Computed values

1. AgCuHgSiS4 (I-4), electrons: r²SCAN+SOC (remark: The undoped crystal's own electrons and holes change the coefficient by 10 μV/K or more up to 10¹⁸ per cm³ at 900 K, and the second set's often at heavier doping and lower temperature too. Those values hang on the gap, and on giving electrons and holes the same relaxation time. r2SCAN usually makes a gap too narrow. HSE06 gives these bands a gap of 1.45 eV) maximum PF/τ at 300 K 6.0 ×10¹⁰ W/(m K² s), maximum PF/τ at 600 K 17 ×10¹⁰ W/(m K² s), maximum PF/τ at 900 K 30 ×10¹⁰ W/(m K² s)
2. Pt3YBa4O12 (#12): HSE06 calculated electronic band gap 0.00 eV
3. Zn2Ta3N (#213): SevenNet-0 (machine-learned potential) E_form -0.56 eV/atom
4. PbCd2Ni2O6 (C2/m): r²SCAN+U me* (9° from [10−1]) 0.25 m0, conduction-band effective mass normal to that direction 0.27 m0
5. La2BC2 (I4/mmm): r²SCAN number of electrons in occupied 5d states per La atom 1.9, centre of gravity of the occupied La 5d states with respect to the Fermi energy -2.80 eV, number of electrons in occupied 4f states per La atom 0.2, centre of gravity of the occupied La 4f states with respect to the Fermi energy -2.08 eV, number of electrons in occupied 2p states per B atom 2.3, number of electrons in occupied 2p states per C atom 3.3
6. ilmenite-type TlSbO3: r²SCAN+rVV10 exfoliation energy (E_exf) 17.1 meV/Å^2
7. Co6NbSc5 (#71): r²SCAN (remark: metallic, and in good metals electrons carry most of the heat) ratio of bulk to shear moduli (K/G) 1.61, longitudinal sound velocity 5.94 km s⁻¹, shear sound velocity 3.47 km s⁻¹, average sound velocity 3.84 km s⁻¹, characteristic Debye temperature Θ 461 K, minimum lattice thermal conductivity κ_min 1.2 W m⁻¹ K⁻¹
8. Cd2Hg2SeTe3 (Pmm2): PET-OMat-S (machine-learned potential) compression modulus 35 GPa
9. Co4LaB (#191), double counting: fixed, kelvin: 600: PBEsol+DMFT at 600 K with a fixed double counting, paramagnetic DMFT bandgap Eg in the PM phase 0.0 eV, effective mass enhancement from dynamical mean-field theory 2.30, Sommerfeld coefficient γ per formula unit from DMFT 84.0 mJ/(mol K²), maximum persistent local magnetic moment along one axis in the paramagnetic state (DMFT) 1.20 Bohr magnetons, largest single-axis instantaneous local moment from dynamical mean-field theory 1.72 Bohr magnetons
10. Pt6MnY (#123), Cu-for-Pt substitution (CuPt) (next to 4 Mn and 8 Pt), 1 of 24 replaced: r²SCAN near-Fermi-level density of states (DOS, window half-width ≈ 0.4 eV) 0.663 states/eV per atom, spin polarization near the Fermi level 5.34 %, largest atomic spin magnetic moment 4.207 Bohr magnetons
11. AgPt8Pd2 (#12): r²SCAN cell volume per atom 15.4 Å3/atom
12. Ga3Sr3N5 (#2), electron transport: r²SCAN+SOC S at carrier concentration 1e+18 cm⁻³ and T = 600 K -398 uV/K, S at carrier concentration 1e+19 cm⁻³ and T = 600 K -208 uV/K, S at carrier concentration 1e+20 cm⁻³ and T = 600 K -69 uV/K